{"compound": "Sr₃B₂S₆", "space_group": "C2/c", "system": "S on the B site", "method": "HSE06", "trap level Et − Ev (−/+) [eV]": 1.27, "trap depth Ec − Et (−/+) [eV]": 2.03, "trap level Et − Ev (3−/−) [eV]": 2.71, "trap depth Ec − Et (3−/−) [eV]": 0.59}
{"compound": "YPS₄", "space_group": "I4₁/acd", "system": "S vacancy, at (x, y, z) = (0.09, 0.11, 0.0), Wyckoff 32g", "method": "r2SCAN with HSE06 band edges", "remark": "further charges may be stable", "trap level Et − Ev (+/2+) [eV]": 0.75, "trap depth Ec − Et (+/2+) [eV]": 2.46, "trap level Et − Ev (0/+) [eV]": 1.08, "trap depth Ec − Et (0/+) [eV]": 2.13}
{"compound": "CaTe2O5", "space_group": "P21/c", "system": "interstitial Te", "method": "r2SCAN with HSE06 band edges", "trap level Et − Ev (2−/−) [eV]": 3.11, "trap depth Ec − Et (2−/−) [eV]": 1.61}
{"compound": "Cd₄SeS₃", "space_group": "R3m", "system": "In incorporated on the Cd sublattice, 3a site at (0, 0, 0)", "method": "HSE06", "trap level Et − Ev (0/+) [eV]": 1.69, "trap depth Ec − Et (0/+) [eV]": 0.02}
{"compound": "K₂AgSb₃O₉", "space_group": "Pn-3", "system": "Ba incorporated on the K sublattice", "method": "r2SCAN with HSE06 band edges", "remark": "further charges may be stable", "trap level Et − Ev (0/+) [eV]": 2.86, "trap depth Ec − Et (0/+) [eV]": 0.05}
{"compound": "rutile TiO2", "space_group": "P42/mnm", "system": "Al on Ti's site next to F on O's site", "method": "HSE06", "remark": "sensitive to the host's soft mode", "trap level Et − Ev (0/+) [eV]": 0.30, "trap depth Ec − Et (0/+) [eV]": 3.08, "trap level Et − Ev (−/0) [eV]": 3.15, "trap depth Ec − Et (−/0) [eV]": 0.24}
{"compound": "orthorhombic Ca₂Si", "system": "Na incorporated on the Ca sublattice, 4c site (0.02, 0.25, 0.18)", "method": "r2SCAN with HSE06 band edges", "trap level Et − Ev (−/0) [eV]": 0.01, "trap depth Ec − Et (−/0) [eV]": 0.70}
{"compound": "zircon-type YAsO4", "space_group": "I41/amd", "system": "As on Y's site", "method": "r2SCAN with HSE06 band edges", "remark": "further charges may be stable", "trap level Et − Ev (+/2+) [eV]": 0.71, "trap depth Ec − Et (+/2+) [eV]": 5.40, "trap level Et − Ev (0/+) [eV]": 1.03, "trap depth Ec − Et (0/+) [eV]": 5.08}